DFT results

When holes in SrTiO3 [P4mm] is calculated with HSE06 + spin-orbit coupling, the Seebeck coefficient (1e+18 cm⁻³ doping, 900 K) is 835 μV K⁻¹, the Seebeck coefficient (1e+19 cm⁻³ doping, 900 K) is 637 μV K⁻¹, the Seebeck coefficient (1e+20 cm⁻³ doping, 900 K) is 439 μV K⁻¹ and the Seebeck coefficient (1e+21 cm⁻³ doping, 900 K) is 244 μV K⁻¹.

We ran r²SCAN+rVV10 on Ga2RaTe4 [I422, no. 97] and found that its computed minimum direct band gap with spin-orbit coupling is 1.14 eV.